We ran r²SCAN shifted to the HSE06 gap+SOC on PbMgCdCl<sub>6</sub> (space group P-31c) and found that its n<sub>o</sub>(589 nm) is 1.97 and its refractive index at 589 nm for light polarized along c is 1.96.
We ran SevenNet-l3i5 (machine-learned potential) on BaMgCu<sub>2</sub> (space group R3m) and found that its elastic stiffness constant C<sub>44</sub> is 9.83 GPa, its ν<sub>H</sub> is 0.328, its polycrystalline longitudinal sound velocity is 3.419 km/s, its shear sound speed (polycrystalline) is 1.729 km/s and its θ<sub>D</sub>^el is 196.9 K.
We ran r²SCAN+rVV10 on Ba2OTe (space group Cmcm) (at 300 K) and found that its cubic force at classical thermal amplitudes (% of harmonic) is 20, its four-phonon percentage of the total scattering rate of heat-carrying phonons is 19 and its coherence contribution to lattice thermal conductivity in percent is 9.
We ran HSE06 on a Cl-for-O substitution (Cl<sub>O</sub>) in tetragonal lanthanum oxide fluoride (space group P4/nmm) and found that its transition level ε(+1/0) measured from the VBM is 5.45 eV, its transition level ε(+1/0) measured down from the CBM is 0.92 eV, its transition level ε(0/-1) measured from the VBM is 5.70 eV and its transition level ε(0/-1) measured down from the CBM is 0.67 eV.
We ran r2SCAN on the (110) surface of BiCu3Mn4O12 (space group Im-3) and found that its γ<sub>surf</sub> is 1.30 J/m2.
We ran r²SCAN+rVV10 on ZnSb<sub>2</sub>H<sub>4</sub>F<sub>16</sub> (space group P-1) and found that its energy spacing of the two uppermost valence bands is 0.11 eV.
When hexagonal close-packed osmium is calculated with r2SCAN, the spectral position of the reflectivity minimum is 580 nm and the minimum reflectance of the dip is 47 %.
We ran r²SCAN+U on Rb<sub>2</sub>Ni(H<sub>2</sub>P<sub>2</sub>O<sub>7</sub>)<sub>2</sub>·2H<sub>2</sub>O (space group P-1) and found that its V<sub>zz</sub>(Rb) is -3.26 ×10²¹ V/m², its rubidium electric field gradient (EFG) asymmetry parameter is 0.24, its absolute value of eQV_zz/h at the rubidium nucleus is 10.5 MHz, its max. NQR freq. (Rb) is 5.31 MHz, its V<sub>zz</sub>(Ni) is 0.72 ×10²¹ V/m² and its nickel electric field gradient (EFG) asymmetry parameter is 0.50.
We ran r²SCAN+rVV10 on Pt(100)/Ga<sub>4</sub>GeO<sub>8</sub>(20-1) and found that its d<sub>min</sub> (film–substrate) is 2.16 angstrom and its interfacial dipole is 0.103 eV.
We ran MS-B86bl on Ta4WSe10 (space group Cm) and found that its N(E) within ~0.4 eV of E<sub>F</sub> is 0.444 states/eV per atom.
When PbSn<sub>2</sub>Se<sub>2</sub>Te (space group P3m1) is calculated with SCAN+rVV10, the cell volume per atom is 29.6 Å3/atom.
When mobile electrons in zircon-type terbium(III) arsenate is calculated with HSE06, the thermoelectric power at 600 K and a carrier density of 1e+18 cm⁻³ is -480 μV K⁻¹, the thermoelectric power at 600 K and a carrier density of 1e+19 cm⁻³ is -285 μV K⁻¹ and the thermoelectric power at 600 K and a carrier density of 1e+20 cm⁻³ is -115 μV K⁻¹.
When La2RuAgN (space group P4/mmm) is calculated with r2SCAN, the bare conduction-electron plasma energy E<sub>p</sub> is 4.06 eV, the minimum unscreened plasma energy over polarizations is 3.94 eV, the lowest plasmon energy is 11.64 eV, the plasmonic FOM (−Re ε/Im ε) at 633 nm is 0.19, the solar absorptance of an opaque sample is 44 % and the fraction of daylight transmitted by a 10-nm-thick film is 29 %.
We ran r2SCAN on Fr<sub>3</sub>RbTe<sub>2</sub>O<sub>8</sub> (space group P-3m1) and found that its CBM effective mass is 0.51 m₀.
We ran r²SCAN+U on a (001) slab of Rh2O3(II)-type iron sesquioxide (terminated by half a plane of O over O and Fe, from the bulk band edges) and found that its conduction band minimum below the vacuum level is 4.85 eV. In the lab, Fe2O3 (α, R-3c) shows a surface electron affinity of 4.5 eV.
We ran r2SCAN on BaMg6Ga2 (space group P4/mmm) and found that its shear modulus of elasticity is 26.4 GPa, its E is 64.8 GPa, its Poisson's ratio is 0.23, its density is 3.20 g/cm3, its bulk modulus of elasticity is 39.2 GPa and its universal anisotropy index A^U is 2.1.
When the F–As complex (F<sub>i</sub>–As<sub>Si</sub>) in diamond cubic elemental silicon (space group Fd-3m) is calculated with HSE06 (remark: shallow levels aren't counted), the max. stable charge state is 2 e and the lowest stable net charge is 0 e.
We ran r²SCAN+rVV10 on cotunnite-type tin(II) chloride (space group Pnma) and found that its magnetic moment per atom is 0.00 μB per atom.
We ran r²SCAN+rVV10 on Rb<sub>3</sub>Bi<sub>2</sub>NpS<sub>6</sub> (space group C2/m) and found that its cell volume per atom is 28.5 Å3/atom.
When CoPdPt<sub>4</sub> (space group P4/mmm) is calculated with r2SCAN, the logarithmic volume derivative of the magnetic moment is 0.53 and the bulk modulus of elasticity is 241 GPa.
We ran r2SCAN on La2RuIr3P4 (space group P-4m2) and found that its shear modulus of elasticity is 93.5 GPa, its E is 239 GPa, its Poisson's ratio is 0.28, its density is 10.5 g/cm3, its bulk modulus of elasticity is 180 GPa and its universal anisotropy index A^U is 0.02.
When SrSc4Si5O17 (space group P21/m) is calculated with r2SCAN, the rms vibrational amplitude of strontium along a single axis at T = 0 K is 0.042 angstrom, the rms vibrational amplitude of scandium along a single axis at T = 0 K is 0.040 angstrom, the rms vibrational amplitude of silicon along a single axis at T = 0 K is 0.040 angstrom and the rms vibrational amplitude of oxygen along a single axis at T = 0 K is 0.057 angstrom.
We ran r2SCAN on CaLaRh<sub>4</sub>Sn<sub>2</sub> (space group P-6m2) and found that its g(E<sub>F</sub>) is 0.57 per eV per atom.
We ran r2SCAN on MgZnAl (space group Cmcm) and found that its E<sub>form</sub> is -0.02 eV/atom.
When a (110) slab of LaY<sub>4</sub>Au<sub>5</sub> (space group P4/mmm) (10.0 Å thin film) is calculated with HISS (remark: doubtful), the N(E) within ~0.2 eV of E<sub>F</sub> is 0.728 states/eV per atom.
When Li<sub>2</sub>LaCu<sub>9</sub> (space group P4/mbm) is calculated with r2SCAN, the cell volume per atom is 14.1 Å3/atom.
When Ir<sub>3</sub>Cu<sub>2</sub> (space group R-3m) is calculated with r2SCAN, the second-order elastic constant C<sub>11</sub> is 533 GPa, the second-order elastic constant C<sub>12</sub> is 185 GPa, the second-order elastic constant C<sub>13</sub> is 159 GPa, the second-order elastic constant C<sub>33</sub> is 440 GPa, the second-order elastic constant C<sub>44</sub> is 93.5 GPa and the second-order elastic constant C<sub>14</sub> is -32.7 GPa.
We ran r2SCAN on the (100) surface of defect chalcopyrite HgGa2S4 (space group I-4) (ending in half a plane of S over half a plane of S and HgGa2) and found that its theoretical electronic band gap of the surface is 1.51 eV.
We ran DD-r²SCANH with spin-orbit coupling on ZrGe2O6 (space group P42/mnm) and found that its theoretical E<sub>gap</sub> is 5.44 eV.
We ran r2SCAN on ordered BaGe<sub>0.5</sub>Si<sub>1.5</sub> (space group Fmmm) and found that its average net Bader charge per Ba atom is 1.18 e, its average net Bader charge per Ge atom is -0.71 e and its average net Bader charge per Si atom is -0.55 e.
When a (100) slab of CaFe<sub>2</sub>SiP (space group I4mm) (7.7 Å thin film) is calculated with r2SCAN (remark: doubtful), the E<sub>vac</sub> − E<sub>F</sub> is 3.98 eV.
When C<sub>11</sub>H<sub>12</sub>CuMoN<sub>2</sub>O<sub>9</sub>P<sub>2</sub> (space group P-1) is calculated with r²SCAN+rVV10, the theoretical E<sub>g</sub>^dir is 2.25 eV.